Simulation summary

Sr₂CaO₃ (space group P-3m1), biaxially strained by +0.5% in the (0001) plane
functional: PBEsol+D3
computed VBM–CBM gap: 3.28 eV

AgYS2 (space group R3m)
functional: HSE06 hybrid DFT
volumetric mass density: 4.558 g cm⁻³
nearest-neighbor distance averaged over all atoms: 2.582 angstrom
cell length a: 3.970 angstrom
c: 20.89 angstrom
mean distance d_avg of the 6 nearest atoms from the Y site: 2.745 angstrom

Li₃TiPt₄ (space group I4/mmm)
functional: r2SCAN meta-GGA
principal EFG component Vzz at the Ti site: -0.38 ×10²¹ V/m²
EFG asymmetry parameter η at the Ti site: 0.00
magnitude of the Ti quadrupole coupling constant: 2.28 MHz
frequency of the uppermost Ti NQR line: 0.488 MHz

K₂EuP₂S₇ (space group C2)
functional: r2SCAN+rVV10
distance between the nearest phosphorus and sulfur atoms: 2.00 angstrom
distance between the nearest europium and sulfur atoms: 2.89 angstrom
distance between the nearest potassium and sulfur atoms: 3.16 angstrom